First-principles data

[r2SCAN+U] V3Ti3Fe2Li4O16 (#1): E_VBM − E_VBM(opposite spin) = 1.64 eV, E_CBM(opposite spin) − E_CBM = 0.69 eV
[r2SCAN+rVV10] C4H8CuN2O4 (#14): DOS effective mass m_d* of the conduction band = 9.0 m_e, N_C (300 K) = 6.8e+20 cm^-3, energy separation to the next conduction band of the same spin = 0.00 eV, separation between the spin-up and spin-down conduction band minima = 0.04 eV, m_h* = 13 m_e, hole density-of-states effective mass = 5.3 m_e
[r2SCAN] AlCuPtRh (#47): density of states within about 0.2 eV of the Fermi energy = 0.392 states/eV per atom, average Fermi velocity = 3.839 10⁵ m/s
[r2SCAN] CsCl-type TlY: electronic DOS at the Fermi energy = 0.69 per eV per atom
[r2SCAN] Na3Ba2B6O12F (P63/m): rms displacement of Na along c at 298 K = 0.122 angstrom, root-mean-square displacement of sodium perpendicular to the c axis at 298 K = 0.125 angstrom, rms displacement of Ba along c at 298 K = 0.102 angstrom, root-mean-square displacement of barium perpendicular to the c axis at 298 K = 0.103 angstrom, rms displacement of B along c at 298 K = 0.111 angstrom, root-mean-square displacement of boron perpendicular to the c axis at 298 K = 0.095 angstrom
[r2SCAN with HSE06 band edges] CuHg2InS4 (Pmn21), Cu on In's site, in the growth that favours it most (remark: further charges may be stable): defect formation energy at the valence band maximum (q = -1) = 1.09 eV, defect formation energy at the valence band maximum (q = -2) = 2.03 eV
[r2SCAN] stibnite antimony trisulfide, point defect Ta(Sb) (5-fold site), 1 in every 16 substituted (remark: doubtful: the moment doesn't fit the electron count, so bands are partly filled on this k-mesh): net μ_spin per cell = 0.889 Bohr magnetons, maximum local spin moment = 0.395 Bohr magnetons
[r2SCAN+U] gamma-magnesium orthogermanate, (310) facet: γ_surf = 2.0 J m-2
[r2SCAN+U shifted to the HSE06 gap] FeZnGe2O6 (#14): n_∞ = 1.88, electronic part of the relative permittivity (ε_el) = 3.52, n at 589 nm = 1.92, Δn (long-wavelength limit) = 0.032, birefringence at a wavelength of 589 nm = 0.033, direct-transition absorption onset at α = 1 × 10⁴ cm⁻¹ = 3.79 eV
[r2SCAN] Nb3TaMg2N6 (#12): electronic DOS at the Fermi energy = 0.093 per eV per atom
[r2SCAN] Cu7TlS4 (#85): average volume per atom = 16 Å³ per atom
[HSE06] melilite-type CoBa2Ge2O7: calculated energy band gap = 3.7 eV
[r2SCAN] AlZnON (#26), (110) facet, AlZnON-terminated, with AlZnON beneath: Δz of surface O (positive away from the slab center) = 0.02 angstrom, Δz of surface Zn (positive away from the slab center) = -0.13 angstrom, Δz of surface Al (positive away from the slab center) = -0.41 angstrom, Δz of surface N (positive away from the slab center) = 0.09 angstrom
[r2SCAN+rVV10 with HSE06 band edges] trigonal MgCl2(0001)/cubic PbTe(100) heterostructure: E_v(MgCl2) - E_v(PbTe) = -4.37 eV, E_c(MgCl2) - E_c(PbTe) = 2.25 eV
[r2SCAN] Al7Ag5Ba (#44): hyperbolic bandwidth = 0.00 eV, average interband dielectric loss factor ε″ over the 800–2500 nm band = 46
[r2SCAN shifted to the HSE06 gap] sodium monouranate (#65): n_∞ = 1.78, electronic part of the relative permittivity (ε_el) = 3.17, n at 589 nm = 1.82, Δn (long-wavelength limit) = 0.250, birefringence at a wavelength of 589 nm = 0.279, Abbe's number = 29
[r2SCAN+rVV10] SiO2–K2O–P2O5 glass (72.6 mol% SiO2, 19.1 mol% K2O, 8.3 mol% P2O5) (remark: a learned potential made the glass): harmonic phonon specific heat at 100 K = 0.325 J g⁻¹ K⁻¹, harmonic phonon specific heat at 150 K = 0.459 J g⁻¹ K⁻¹, harmonic phonon specific heat at 200 K = 0.566 J g⁻¹ K⁻¹, harmonic phonon specific heat at 250 K = 0.655 J g⁻¹ K⁻¹, harmonic phonon specific heat at 300 K = 0.729 J g⁻¹ K⁻¹, harmonic phonon specific heat at 400 K = 0.841 J g⁻¹ K⁻¹
[r2SCAN+rVV10] CrGaSe3 (#36), T/K = 300: median MFP of heat-carrying phonons = 90 nm, median heat-carrier speed = 2.2 km s⁻¹, κ-weighted median phonon relaxation time = 36 ps
[r2SCAN+rVV10] C8H14Cl4CuN4S2 (P-1): E_hull = 198 meV/atom, cohesive energy E_c = 4.20 eV atom⁻¹, mass per unit volume = 1.83 g cm⁻³
[r2SCAN with HSE06 band edges] inverse spinel MgGa2O4 (Imma), interstitial Ga, in the growth that favours it most (remark: further charges may be stable): defect formation energy at the valence band maximum (q = +3) = -5.37 eV, defect formation energy at the valence band maximum (q = +1) = 1.83 eV
[r2SCAN + SOC] C12H9NO4 (#2): r2SCAN band gap with spin-orbit coupling = 2.97 eV
[r2SCAN+rVV10] U2H2BrCl3 (#156): EFG V_zz (Br) = 3.52 ×10²¹ V/m², EFG asymmetry parameter η at the Br site = 0.20, magnitude of the Br quadrupole coupling constant = 26.3 MHz, highest-frequency Br NQR line = 13.2 MHz
[r2SCAN + SOC] SrZn(OH)4·H2O (#2), holes in the valence band (remark: The holes are so heavy that they may hop rather than move in bands, which the calculation assumes): Seebeck coefficient at 900 K and a carrier concentration of 1e+18 cm⁻³ = 860 μV/K, Seebeck coefficient at 900 K and a carrier concentration of 1e+19 cm⁻³ = 661 μV/K, Seebeck coefficient at 900 K and a carrier concentration of 1e+20 cm⁻³ = 463 μV/K, Seebeck coefficient at 900 K and a carrier concentration of 1e+21 cm⁻³ = 264 μV/K
[r2SCAN] AlY2Se (#63): absorption cross section per unit volume of a small sphere in water from 400 to 700 nm = 26 μm²/μm³, absorption cross section per unit volume of a small sphere in water from 700 to 1350 nm = 9.2 μm²/μm³